DFT results

ensemble Monte Carlo (on r2SCAN's valleys corrected by HSE06) predicts that Mg3CdSe4 [P-43m] has a percentage fall in electron velocity from its maximum on doubling the field of 29 %, a maximum of the electron velocity–field curve of 1.78 10⁷ cm/s, an electric field to reach 90% of the maximum electron drift velocity of 57 kV/cm, a MC-simulated electron mobility μ_n along the applied field of 380 cm² V⁻¹ s⁻¹, a threshold field E_th for peak electron velocity of 73 kV/cm and a mean electron energy ⟨E⟩ (F = 100 kV/cm) of 0.697 eV.
ensemble Monte Carlo (on r2SCAN's valleys corrected by HSE06) gives Cu2CdGeSeS3 [Cm] a percentage fall in electron velocity from its maximum on doubling the field of 26 %, a maximum of the electron velocity–field curve of 1.61 10⁷ cm/s, an electric field to reach 90% of the maximum electron drift velocity of 17 kV/cm, a MC-simulated electron mobility μ_n along the applied field of 1100 cm² V⁻¹ s⁻¹, a threshold field E_th for peak electron velocity of 24 kV/cm and a mean electron energy ⟨E⟩ (F = 100 kV/cm) of 0.549 eV.
ensemble Monte Carlo (on r2SCAN's valleys corrected by HSE06) predicts that LiBeP [P4/nmm] has a percentage fall in electron velocity from its maximum on doubling the field of 26 %, a maximum of the electron velocity–field curve of 1.74 10⁷ cm/s, an electric field to reach 90% of the maximum electron drift velocity of 84 kV/cm, a MC-simulated electron mobility μ_n along the applied field of 400 cm² V⁻¹ s⁻¹, a threshold field E_th for peak electron velocity of 120 kV/cm and a mean electron energy ⟨E⟩ (F = 100 kV/cm) of 0.120 eV.